DFT results

beta-brass (CuZn) / r²SCAN / real part ε_1 of the complex permittivity for 633 nm light -15 / ε″(633 nm) 1.3
1L-WSSe (Se side down)/Nb(100) / r²SCAN+rVV10 / work of adhesion W_adh for rigid separation 1.366 J m-2 / out-of-plane spacing between the 2D layer and the electrode 2.384 Å / WF of the contact 3.634 eV / vacuum level change (sheet-covered minus bare surface) 1.052 eV
Ca3Mg4Au4 (Immm) / r²SCAN / V_zz at the Mg nucleus -0.69 ×10²¹ V/m² / EFG asymmetry (Mg) 0.25 / Mg NQCC (absolute value) 3.32 MHz / maximum magnesium nuclear quadrupole resonance (NQR) frequency 0.985 MHz
CsK2GaSb2 (Ibam) / r²SCAN+rVV10 / theoretical min. direct gap (incl. SOC) 0.81 eV
Cu3TiTa3O11 (R-3c) / r²SCAN+U / modulus of rigidity 48 GPa / Young's modulus of elasticity 134 GPa
La2Ni4InSi3 (P-4m2) / r²SCAN / number of electrons in occupied 5s states per In atom 1.1 / band center ε_5s − E_F of occupied In states -6.12 eV / number of electrons in occupied 5p states per In atom 2.2 / band center ε_5p − E_F of occupied In states -3.57 eV / number of electrons in occupied 3p states per Si atom 3.0 / band center ε_3p − E_F of occupied Si states -3.12 eV
Ga2GeO5 (Cmcm), point defect O_i / HSE / (+3/+2) thermodynamic transition level above the valence band edge 0.62 eV / (+3/+2) thermodynamic transition level below the conduction band edge 3.92 eV / (+2/+1) thermodynamic transition level above the valence band edge 1.38 eV / (+2/+1) thermodynamic transition level below the conduction band edge 3.17 eV / (+1/0) thermodynamic transition level above the valence band edge 1.90 eV / (+1/0) thermodynamic transition level below the conduction band edge 2.64 eV
Tl5PaS5 (C2/m) / r²SCAN+rVV10 / number of electrons in occupied 6s states per Tl atom 1.8 / mean energy of the filled thallium 6s states measured from the valence band edge -4.27 eV / number of electrons in occupied 6p states per Tl atom 1.0 / number of electrons in occupied 6d states per Pa atom 2.7 / number of electrons in occupied 5f states per Pa atom 1.7 / mean energy of the filled protactinium 5f states measured from the valence band edge -1.22 eV
BeSiSbP (Cc) / r²SCAN / phononic thermal conductivity κ_ph parallel to the crystallographic a axis at 300 K from the BTE at the r2SCAN level 48.20 W/(m·K) / phonon thermal conductivity along b at 300 K from r²SCAN Boltzmann transport calculations 45.62 W/(m·K) / c-axis lattice thermal conductivity at 300 K from the Boltzmann transport equation with r2SCAN 50.42 W/(m·K) / Λ_50 at 300 K (phonon BTE, r2SCAN) 543.6 nm / r2SCAN-BTE orientationally averaged lattice thermal conductivity at 300 K in the isotopically pure limit 49.27 W/(m·K) / fractional four-phonon contribution to the inverse lifetime of heat-carrying phonons at 300 K from Boltzmann transport theory at the r2SCAN level 5.0 %
CaLaAuSe3 (P21/m) / r²SCAN+rVV10 / shortest Au–Se distance 2.65 Å / shortest La–Se distance 2.97 Å / shortest Ca–Se distance 3.00 Å
Ca5Ag4Al (P4/mmm) / PET-OMAD-S (machine-learned potential) / ΔE_f -0.27 eV/atom
Sr3S2I2 (C2/m) / r²SCAN+rVV10 / CBM effective mass 0.58 m_e
SiC(110) [F-43m]/BaMg2P2(0001) junction / r²SCAN+rVV10 with HSE06 band edges / VBO (SiC − BaMg2P2) 0.462 eV / CBO (SiC − BaMg2P2) 0.929 eV
ordered Ga0.75Al0.25N (Cm), point defect Vac_N, on the 2a site, fractional coordinates 0.44, 0, 0.77 / r²SCAN with HSE06 band edges / ZPL position for hole capture by a center of charge 0 3.12 eV / Franck–Condon shift for hole capture at charge 0 0.67 eV / avg. phonon energy (h⁺ capture at q = 0) 51 meV / Huang–Rhys factor (lower bound) for hole capture in the 0 charge state 13.2 / classical nonradiative hole-trapping barrier (defect charge 0 before capture) 2.21 eV / free-to-bound emission peak (radiative hole capture, initial q = 0) 2.44 eV
Zr2C (P42/mnm) / r²SCAN / shortest Zr–C distance 2.32 Å
Ti7Bi2 (P-62m) / r²SCAN / V_zz at the Bi nucleus 12.7 ×10²¹ V/m² / EFG asymmetry (Bi) 0.08 / Bi NQCC (absolute value) 130 MHz / maximum bismuth nuclear quadrupole resonance (NQR) frequency 21.6 MHz